First-principles data

formula & space group & system & theory & r2SCAN plasma frequency [eV] \\
\hline
Rh2Sb & Fm-3m & spin-orbit: if heavy & the bands' velocities (r2SCAN, with PBEsol's spin-orbit correction) & 5.77 \\